Q: What does WC give for GaNi4Sc in F-43m, #216?
A: The cell volume is 299.9 Å³, the number of formula units Z is 4 and the volume per atom is 12.50 Å³.

Q: What does HSE give for AlC2LiO6 in C2/c, #15?
A: The cell volume is 361.2 Å³ and the number of atoms in the cell is 40.

Task: estimate the HSEsol result for BrCsPb26Se26 in Fm-3m, #225.
Answer: cell volume (Z = 4) 6236 Å³

Q: What does r²SCAN give for CeRuSn in C2/m?
A: The cell volume (Z = 4) is 274.6 Å³ and the volume per atom is 22.88 Å³.

Task: estimate the r²SCAN result for F6GeK2Zn in R-3, #148.
Answer: cell volume (hexagonal axes, 30 atoms) 446.1 Å³

Q: What does r2SCAN+SOC give for Hf2N in P-3m1, #164?
A: The cell volume (Z = 1) is 46.39 Å³ and the volume per atom is 15.46 Å³.

Q: What does r2SCAN+D4 give for thio-LISICON GeLi4S4?
A: The cell volume is 662.0 Å³, the number of atoms in the cell is 36 and the volume per atom is 18.39 Å³.

Task: estimate the GGA-PBEsol result for MgZn2-type Al2Hf.
Answer: cell volume 203.2 Å³ and number of atoms in the cell 12

Q: What does r2SCAN+U give for CaMnO4Sn in Pmc21, #26?
A: The cell volume is 336.8 Å³ and the number of formula units Z is 4.

Q: What does r²SCAN give for YRhPt2 in P4/mmm?
A: The cell volume is 67.28 Å³ and the number of formula units Z is 1.

Task: estimate the EAM (force field) result for Cu4Ni in C2/m, #12.
Answer: cell volume (Z = 2) 116.6 Å³ and volume per atom 11.66 Å³

Task: estimate the r2SCAN+rVV10 result for MoSe4Tl2 in Pnma, #62.
Answer: cell volume 839.2 Å³ and number of atoms in the cell 28

Task: estimate the r²SCAN result for O3TiV in R3c, #161 (remark: not the ground state).
Answer: cell volume (hexagonal axes) 311.7 Å³ and number of formula units Z 6

Q: What does r²SCAN give for BiSb2Sn in R3m, #160?
A: The cell volume (hexagonal axes, Z = 3) is 383.9 Å³.

Task: estimate the r²SCAN result for MgN3Ti2 in Fddd, #70.
Answer: cell volume 920.6 Å³ and number of atoms in the cell 96

Task: estimate the GGA-PBE result for MgZnSe2 in P3m1.
Answer: cell volume 100.8 Å³ and number of formula units Z 1

Q: What does GGA-PBEsol give for As5Ga6N in P31m, #157?
A: The cell volume is 243.3 Å³, the number of atoms in the cell is 12 and the volume per atom is 20.28 Å³.

Q: What does GGA-PBEsol give for AuFeNi2 in R-3m, #166?
A: The cell volume (hexagonal axes, 12 atoms) is 151.2 Å³.

Q: What does PW91 give for AlCsO2 in Fd-3m, #227?
A: The cell volume is 555.0 Å³ and the number of atoms in the cell is 32.

Task: estimate the r²SCAN result for beta-Li3Sb.
Answer: cell volume (Z = 4) 278.7 Å³

Task: estimate the GGA-PBEsol result for Ag5In in Pmm2, #25.
Answer: cell volume 210.5 Å³ and number of atoms in the cell 12

Task: estimate the r2SCAN+U result for K2PuO2Cl4 in C2/m.
Answer: cell volume (18 atoms) 456.7 Å³

Task: estimate the rVV10 result for CoPt5Zn4 in P4/mmm, #123.
Answer: cell volume 147.5 Å³ and number of atoms in the cell 10

Q: What does PET-OMat-S (machine-learned potential) give for B2Co2In in Cmmm, #65?
A: The cell volume is 104.3 Å³ and the number of formula units Z is 2.